Computed values

Task: estimate the r²SCANh result for NdCu2O4 in C2/c (remark: 4f moments left out).
Answer: net magnetic moment 0.00 μB/formula unit

Q: What does r²SCAN give for Bi2ZnSr2 in Pmmn?
A: The net magnetic moment is 0.00 μB/formula unit.

Task: estimate the r²SCAN result for MnHf5Sb3 in P6_3/mcm.
Answer: net magnetic moment 1.69 μB/formula unit

Task: estimate the GGA-PBE result for Pd2TbSi2 in I4/mmm (remark: 4f moments left out).
Answer: net magnetic moment 0.00 μB/formula unit

Q: What does GGA-PBEsol give for VGe3 in Pm-3n (remark: another spin order may be lower)?
A: The net magnetic moment is 1.53 μB/formula unit.

Q: What does LDA give for RuCo in C2/m (remark: another spin order may be lower)?
A: The net magnetic moment is 0.92 μB/formula unit.

Task: estimate the r²SCAN result for NiBeSi in Pnma.
Answer: net magnetic moment 0.00 μB/formula unit

Q: What does r²SCAN+rVV10 give for LaP3O9·3H2O in P-6?
A: The net magnetic moment is 0.00 μB/formula unit.

Task: estimate the r²SCAN result for Ca2AsBr in R-3m.
Answer: net magnetic moment 0.00 μB/formula unit

Q: What does r²SCAN+rVV10 give for GdBaCl5 in C2/c (remark: the magnetic order is undecided)?
A: The net magnetic moment is 7.0 μB/formula unit.

Task: estimate the LDA result for Cu3Au-type Ni3Pt.
Answer: net magnetic moment 2.24 μB/formula unit

Q: What does r²SCAN give for Al2PdSr in Cmcm?
A: The net magnetic moment is 0.00 μB/formula unit.

Q: What does GGA-PBE give for CrPtTe4 in P2/m (remark: other calculations of this phase find no net moment)?
A: The net magnetic moment is 2.76 μB/formula unit.

Q: What does r²SCAN give for Sr2LaSi in P21/c (remark: the magnetic order is undecided)?
A: The net magnetic moment is 0.54 μB/formula unit.

Q: What does PBEsol+SOC give for Mn5Hg3S8 in P3m1 (remark: not the ground state)?
A: The net magnetic moment is 24.97 μB/formula unit.

Task: estimate the r²SCAN result for ZnRhTa in P4/mmm.
Answer: net magnetic moment 0.00 μB/formula unit

Q: What does HSE give for Ca4La3CoMn7O24 in R3?
A: The net magnetic moment is 3.00 μB/formula unit.

Q: What does r²SCAN+rVV10 give for NO2F in P-1?
A: The net magnetic moment is 0.00 μB/formula unit.

Q: What does r²SCAN give for AlSiSbTe in P3m1?
A: The net magnetic moment is 0.00 μB/formula unit.

Q: What does r²SCAN give for Ir3RhSr2 in R-3m?
A: The net magnetic moment is 0.00 μB/formula unit.

Q: What does PBE+U give for Rb2EuNb2O7 in I4/mmm?
A: The net magnetic moment is 0.00 μB/formula unit.

Q: What does r²SCAN+rVV10 give for Au2Mn2Te in P2_1/m (remark: the magnetic order is undecided)?
A: The net magnetic moment is 2.11 μB/formula unit.

Q: What does rev-vdW-DF2 give for V2TiNaO6 in Cm (remark: another spin order may be lower)?
A: The net magnetic moment is 3.0 μB/formula unit.

Q: What does r²SCAN give for Hf4BN3 in Pm-3m?
A: The net magnetic moment is 0.00 μB/formula unit.

Q: What does r²SCAN+rVV10 give for ThNF in R-3m?
A: The net magnetic moment is 0.00 μB/formula unit.

Q: What does r²SCAN give for LuB3H12 in Fm-3c?
A: The net magnetic moment is 0.00 μB/formula unit.

Q: What does AM05 give for ReBaF6 in R-3m?
A: The net magnetic moment is 3.00 μB/formula unit.

Task: estimate the GGA-PBEsol result for BeFe2B2 in P4/mbm.
Answer: net magnetic moment 1.96 μB/formula unit

Task: estimate the r²SCAN result for SnAlTi4C2 in P-6m2.
Answer: net magnetic moment 0.00 μB/formula unit

Task: estimate the r²SCAN result for AlCo4B in I422 (remark: another spin order may be lower).
Answer: net magnetic moment 5.64 μB/formula unit

Q: What does GGA-PBEsol give for InCoY3S7 in P6_3 (remark: another spin order may be lower)?
A: The net magnetic moment is 1.00 μB/formula unit.

Task: estimate the rVV10 result for AlTlIr4Mn2 in P4/mmm (remark: not the ground state).
Answer: net magnetic moment 6.28 μB/formula unit